First-principles data

r2SCAN predicts that Al4CuPt3Th2 in P-4m2 has a field gradient Vzz (Th) of 23.1 ×10²¹ V/m², a field gradient's asymmetry (Th) of 0.26, a quadrupole coupling size (Th) of 1735 MHz, a highest NQR line (Th) of 514 MHz, a field gradient Vzz (Cu) of -1.34 ×10²¹ V/m² and a field gradient's asymmetry (Cu) of 0.00. r2SCAN gives Na3AgH4 in Pmn21 a field gradient Vzz (Ag) of 1.35 ×10²¹ V/m² and a field gradient's asymmetry (Ag) of 0.86. r2SCAN gives RhRuY4 in I4_1/amd a field gradient Vzz (Ru) of -0.31 ×10²¹ V/m², a field gradient's asymmetry (Ru) of 0.00, a quadrupole coupling size (Ru) of 3.41 MHz, a highest NQR line (Ru) of 1.02 MHz, a field gradient Vzz (Rh) of 0.33 ×10²¹ V/m² and a field gradient's asymmetry (Rh) of 0.00. r2SCAN gives Ga3IrRh2Ti3 in P-62m a field gradient Vzz (Ga) of 4.23 ×10²¹ V/m², a field gradient's asymmetry (Ga) of 0.55, a quadrupole coupling size (Ga) of 17.5 MHz and a highest NQR line (Ga) of 9.16 MHz.